DFT results

formula & symmetry & case & theory & remark & result & measured \\
\hline
TaNb14V & P4/mmm & - & r2SCAN & - & number of 5d electrons per tantalum atom in filled states 3.9; tantalum 5d band centre (filled states only, Fermi level at zero) -1.68 eV; number of 4d electrons per niobium atom in filled states 4.3; niobium 4d band centre (filled states only, Fermi level at zero) -1.68 eV; number of 3d electrons per vanadium atom in filled states 3.7; vanadium 3d band centre (filled states only, Fermi level at zero) -1.41 eV & - \\
orthorhombic In4GaAs5 & Imm2 & -3% strain applied along the [100] axis & r2SCAN & - & longest As bond length in the first coordination shell 2.648 angstrom; average strain perpendicular to the loading direction 0.773 % & - \\
hexagonal Bi3OTe3 & P6_3/m & (12-32)-oriented surface & r²SCAN+rVV10 & - & surface energy 0.4 J m-2 & - \\
tetragonal MgCd3Te4 & I-42m & Li on the Cd site (LiCd), at (0, 0, 0.5) on the 2b Wyckoff position & r²SCAN+rVV10 with HSE06 band edges & - & (−1/0) charge transition level above the VBM 0.10 eV; (−1/0) charge transition level below the CBM 1.91 eV & - \\
rhombohedral Ca2Pt3O8 & R-3m & Ca vacancy (VCa), at the chemical potentials of the host's decomposition phases & r²SCAN with HSE06 band edges & - & energy of formation for net charge -2 with the electron chemical potential at the VBM 5.40 eV & - \\
AlGaAs (Al fraction 0.125)/GaAsP (P fraction 0.875) heterostructure, pseudomorphic on GaAs(001) & - & - & HSE06 with spin–orbit coupling & - & barrier height for electrons going from Al0.125Ga0.875As to GaAs0.125P0.875 0.0135 eV; barrier height for holes going from Al0.125Ga0.875As to GaAs0.125P0.875 0.162 eV; computed band gap of Al0.125Ga0.875As 1.44 eV; computed band gap of GaAs0.125P0.875 1.61 eV & - \\
orthorhombic LaZnAl2 & Pnma & - & r2SCAN & - & electric field gradient V_zz at La 2.72 ×10²¹ V/m²; asymmetry parameter of the electric field gradient at La 0.08; La NQCC (absolute value) 13.5 MHz; highest-frequency La NQR line 2.90 MHz; electric field gradient V_zz at Zn -2.18 ×10²¹ V/m²; asymmetry parameter of the electric field gradient at Zn 0.85 & - \\
hexagonal Zr5Al3C(10-10) on a TiO2(100) [P4_2/mnm] substrate & - & - & r²SCAN+rVV10 & this method failed a lab check: work of separation & ideal work of separation (W_sep) 2.12 J m-2 & - \\
MgZnTeSe & R3m & - & r²SCAN+rVV10 & - & magnesium phonon band centre 240 cm^-1; zinc phonon band centre 143 cm^-1; tellurium phonon band centre 113 cm^-1; selenium phonon band centre 139 cm^-1 & - \\
alpha-quartz SiO2 & P3221 & S on O's site next to interstitial Cu & HSE06 & the host may rearrange around S_O–Cu_i(-1); shallow levels aren't counted & minimum stable charge -1 e & - \\
tetragonal In2SbAs & I-42d & - & r²SCAN+rVV10 & - & G 25 GPa; Young's modulus E 65 GPa & - \\
orthorhombic TiMo2Si6 & C222 & - & r2SCAN & - & E_f -0.5 eV atom⁻¹ & - \\
orthorhombic CdZn4Te4S & Imm2 & electrons as charge carriers & HSE06 with spin–orbit coupling & - & highest power factor normalised by the relaxation time at 600 K with a Seebeck coefficient of magnitude no less than 100 microvolts per K 3.9 ×10¹⁰ W/(m K² s); highest power factor normalised by the relaxation time at 900 K with a Seebeck coefficient of magnitude no less than 100 microvolts per K 7.5 ×10¹⁰ W/(m K² s) & - \\
ullmannite-type BiIrTe & - & - & HSE06 & - & computed direct gap E_g^dir 1.24 eV & - \\
tetragonal V5GaB2 & I4/mcm & - & r2SCAN & - & DOS at the Fermi level 0.48 per eV per atom & - \\
TiVInC & P63mc & (11-20) surface, 7.6 Å film & MACE-MPA-0 (machine-learned potential) & - & surface energy 2.0 J m-2 & - \\
tetragonal LaIn2Pb & P4/mmm & - & r2SCAN & - & imaginary part of the interband dielectric function at 0.5 eV 73; imaginary part of the interband dielectric function at 0.75 eV 53; imaginary part of the interband dielectric function at 1 eV 36; imaginary part of the interband dielectric function at 1.25 eV 32; imaginary part of the interband dielectric function at 1.5 eV 28; imaginary part of the interband dielectric function at 2 eV 19 & - \\
monoclinic WO(PO4) & C2/c & - & r²SCAN+U shifted to the HSE06 gap & - & long-wavelength refractive index 2.09; optical permittivity ε_opt 4.35; real part of the complex refractive index at 589 nm 2.11; static electronic birefringence 0.361; birefringence value (Δn) at λ = 589 nm 0.245; optical absorption edge at 1 μm⁻¹ (direct transitions only) 1.32 eV & - \\
B-type Sc2O3 & C2/m & - & r2SCAN & - & optical permittivity ε_opt 4.63; lattice contribution to the permittivity ε_latt 18.6; index of refraction 2.15; n_max − n_min 0.052; sub-gap reflectivity R 0.134; optical polarizability 7.24 Å³ per formula unit & Sc2O3 (Ia-3): electronic permittivity = 4 (from n squared), refractive index = 1.88 (at 550 nm) \\
Pb2Ca2Sb2Se & I4/mmm & - & HSE06 & - & computed band gap 0.5 eV & - \\
monoclinic EuAsO2Br & P2_1/m & - & r²SCAN shifted to the HSE06 gap & - & computed absorption onset energy minus bandgap 0.03 eV; optical absorption edge at 10 μm⁻¹ (direct transitions only) 2.56 eV; α_direct at λ = 589 nm 0.00 per μm; theoretical maximum power conversion efficiency of a 0.5 μm thick solar cell from direct absorption 13.4 % & - \\
BaAl2Te2Se2 & Cccm & at 600 K & r²SCAN+rVV10 & - & phonon frequency at 50% of cumulative κ_lat (grain size 100 nm) 39 cm^-1; phonon frequency at 90% of cumulative κ_lat (grain size 100 nm) 317 cm^-1 & - \\
tetragonal Ba2CaO2F2 & I4/mmm & (101)-oriented surface, top layer CaO, then F, from the bulk band edges & r2SCAN & - & CBM depth below vacuum 0.6 eV & - \\
(C6H10N2)Cl2 & P-1 & - & r²SCAN+rVV10 shifted to the HSE06 gap & - & optical absorption edge at 1 μm⁻¹ (direct transitions only) 5.25 eV; computed absorption onset energy minus bandgap 0.26 eV; optical absorption edge at 10 μm⁻¹ (direct transitions only) 5.34 eV; α_direct at λ = 589 nm 0.00 per μm; theoretical maximum power conversion efficiency of a 0.5 μm thick solar cell from direct absorption 0.0 % & - \\
layered perovskite Sr2RuO4 & I4/mmm & isolated Cu solute atom & r2SCAN & it replaces Ru; with a chemical potential of -0.86 eV for the replaced atom & impurity solution energy relative to its pure element -0.07 eV & - \\
orthorhombic LaY2PdPt2Sn3 & Amm2 & - & r2SCAN & - & resistivity–mean free path product along the worst axis 45.0 ×10⁻¹⁶ Ω m² & - \\
orthorhombic Mg6Rh5Zn & Immm & - & r2SCAN & - & Rh 4d projected DOS at the Fermi level (states/eV per Rh atom) 0.43; Zn 3d projected DOS at the Fermi level (states/eV per Zn atom) 0.005 & - \\
LiSr2AgP2 & P-6m2 & - & r2SCAN & - & electron effective mass m* 0.42 m_0 & - \\
cubic Sr2InRuO6 & Fm-3m & - & r2SCAN & - & energy offset ΔE to the next same-spin valence band 0.32 eV & - \\
monoclinic Ac2Fe2Si2C & C2/m & - & r2SCAN & - & resistivity–mean free path product along the worst axis 194 ×10⁻¹⁶ Ω m² & - \\
rhombohedral K4Zr3Se6 & R-3m & (0001)-oriented surface & r²SCAN+rVV10 & - & surface energy 0.3 J m-2 & - \\
tetragonal SrTiO3 & P4mm & - & r2SCAN & - & Kurtz–Perry effective second-harmonic generation coefficient d_KP 7.23 pm/V; maximum second-order NLO coefficient d for co-polarized fundamental and SH waves 11.8 pm/V; Miller's rule coefficient Δ 0.078 pm/V & - \\